Calculated properties

r²SCAN run on orthorhombic Sn₂In₃ (Immm), 119Sn Mössbauer spectrum finished: isomer shift against CaSnO3 or SnO2 (Sn) = 2.85 mm/s, quadrupole splitting (Sn) = -0.33 mm/s, field gradient Vzz (Sn) = 4.00 ×10²¹ V/m², field gradient's asymmetry (Sn) = 0.07